Computed values

HgO (mercury oxide) [I41/acd]
functional: r²SCAN+rVV10
unit-cell volume: 574.1 Å³
number of atoms in the cell: 32

GePb2Si7 [Imm2]
functional: PET-OMat-S (machine-learned potential)
unit cell volume: 486.7 Å³
number of formula units Z: 2